DFT results

With r²SCAN, we obtain for Ag3 C6 Cd1 K1 N6 (P312) a shortest C–N bond length of 1.16 Å, a shortest Ag–C bond length of 2.04 Å, a shortest Cd–N bond length of 2.33 Å and a shortest K–N bond length of 2.86 Å.